DFT results

| crystal | symmetry | functional | remark | net magnetic moment [μB per formula unit] |
|---|---|---|---|---|
| elpasolite Rb2KCuF6 | - | r2SCAN | - | 0.00 |
| orthorhombic Pd2GaSn | Pmn2_1 | r2SCAN | - | 0.00 |
| monoclinic V2Sb2Fe2O9 | P2_1/c | PBE+U | - | 0.00 |
| monoclinic NaMn2CrO6 | C2/c | PBE+U | the magnetic order is undecided | 9.0 |
| monoclinic CaBePN3 | Cc | r2SCAN | - | 0.00 |
| tetragonal TiRh4Al | I4/mmm | r2SCAN | - | 0.00 |
| orthorhombic KVMoF6 | Ima2 | r2SCAN+U | the magnetic order is undecided | 3.00 |
| Sb2TeS2 | R3m | HSE06+D3 | - | 0.00 |
| cubic Na2ZnF4 | Fd-3m | r2SCAN | - | 0.00 |
| rhombohedral RbYZnTe3 | R3m | r2SCAN+rVV10 | - | 0.00 |
| triclinic Ba17MgCr12S36 | P1 | r2SCAN | - | 0.00 |
| cubic TiCrTc2 | Fm-3m | PBEsol | - | 0.00 |